AlPd4Ni (Cmmm) | r²SCAN | net moment 0.00 μB/formula unit
Cu2LiKSi4O12 (C2/m) | HSEsol | net moment 0.00 μB/formula unit
post-perovskite Fe2O3 | GGA-PBEsol (remark: other calculations of this phase find no net moment) | net moment 5.97 μB/formula unit
AlRuIn2O6 (R-3) | rSCAN (remark: another spin order may be lower) | net moment 1.00 μB/formula unit